First-principles data

- P6422 tantalum disilicide (0001)/Fm-3m vanadium dihydride (110): r2SCAN+rVV10 interface separation energy 3.77 J m-2, closest atomic contact across the interface 2.02 Å, contact potential difference Φ(film) − Φ(substrate) 0.404 eV
- I4/mmm diplatinum silicide (112)/P-4m2 AlInP2(112) [zincblende (110)]: r2SCAN+rVV10 (remark: this method failed a lab check: work of separation) interface separation energy 1.91 J m-2
- P4/mmm SrNb4O6(001)/R-3m bismuth selenide (0001): r2SCAN+rVV10 (remark: this method failed a lab check: work of separation) interface separation energy 0.906 J m-2
- Fd-3m ZnGa2O4(110) on P21/c SrBiO3(010): r2SCAN+rVV10 interface separation energy 2.15 J m-2, closest atomic contact across the interface 1.87 Å, interfacial dipole shift 2.08 eV